Formula  Space group  Functional  Result
SrAgAs  P63/mmc  r²SCAN+rVV10  unit cell volume (6 atoms) 146.7 Å³
AuSn5Ge  R-3m  r2SCAN  unit cell volume (hexagonal axes, 84 atoms) 2507 Å³
Nb2PdSi2  Immm  HSE12s  unit cell volume (10 atoms) 149.9 Å³
Ba2HgSb2  Cmc21  HSE06  unit cell volume 762.2 Å³; number of formula units Z 4; volume per atom 38.11 Å³
tetragonal BaFe2As2  -  PET-OMAD-S (machine-learned potential)  unit cell volume (10 atoms) 189.3 Å³
WSe2  P-6m2  rev-vdW-DF2  unit cell volume 67.44 Å³; number of formula units Z 1
NbTi2Mo  Fm-3m  r²SCAN-L  unit cell volume (Z = 4) 265.3 Å³
NbRu2  Immm  r2SCAN  unit cell volume (6 atoms) 90.29 Å³; volume per atom 15.05 Å³
BaCeO3  Pm-3m  r2SCAN  unit cell volume 87.80 Å³; number of atoms in the cell 5; volume per atom 17.56 Å³
ScAuGaAl4  P4/mmm  HSE06  unit cell volume 124.6 Å³; number of atoms in the cell 7; volume per atom 17.80 Å³
SnSeS4  P2/m  r²SCAN+rVV10  unit cell volume 133.2 Å³; number of formula units Z 1; volume per atom 22.20 Å³
MgZnO2  Cm  r2SCAN  unit cell volume 283.7 Å³; number of formula units Z 6
Sn4SiGe3  Pm  GFN1-xTB (tight binding)  unit cell volume 224.3 Å³; number of formula units Z 1
PtSnS2Te2  P3m1  HSE06+D3(BJ)  unit cell volume (Z = 1) 140.2 Å³
PdIn  Pm-3m  r2SCAN  unit cell volume (2 atoms) 35.03 Å³
SnGeSi6  P-42m  SCAN  unit cell volume 175.7 Å³; number of atoms in the cell 8; volume per atom 21.96 Å³